monoclinic Mg2V3O8 [C2/m]; DFT-r2SCAN; unit cell volume 267.4 Å³; number of atoms in the cell 26; volume per atom 10.28 Å³
tetragonal Hg3CdS2Te2 [P4/mmm]; DFT-PBE; unit cell volume 205.2 Å³; number of formula units Z 1; volume per atom 25.65 Å³
CsCl-type nickel monoaluminide; PBE+SOC; volume of the conventional unit cell (2 atoms) 24.23 Å³; volume per atom 12.11 Å³
orthorhombic NaHgAsO4 [Cmcm]; DFT-r2SCAN; conventional cell volume 386.1 Å³; number of atoms in the cell 28
Ruddlesden-Popper strontium orthotitanate [I4/mmm]; DFT-PBE; unit cell volume (14 atoms) 194.5 Å³
tetragonal Pb2HfO4 [P42/mbc]; MACE-MPA-0 (machine-learned potential); cell volume V (Z = 4) 522.2 Å³; volume per atom 18.65 Å³
GaAlNSb [Pmm2]; DFT-r2SCAN; conventional cell volume (4 atoms) 73.46 Å³
tetragonal BaSr2Sn3O9 [P4/mmm]; DFT-PBE; cell volume V 210.6 Å³; number of formula units Z 1
rhombohedral Na2Mg(CO3)2 [R-3]; BEEF-vdW; cell volume (hexagonal axes) 362.3 Å³; number of atoms in the cell 33
monoclinic Sr2YScAu4Zn4 [C2/m]; PET-OMat-S (machine-learned potential); unit cell volume (24 atoms) 545.3 Å³
cubic Sr2CaMoO6 [Fm-3m]; PET-MAD-S 1.6 (machine-learned potential); cell volume 560.7 Å³; number of atoms in the cell 40
rhombohedral copper gallium telluride [R3m]; DFT-PBE; cell volume V (hexagonal axes) 352.7 Å³; number of formula units Z 3; volume per atom 29.40 Å³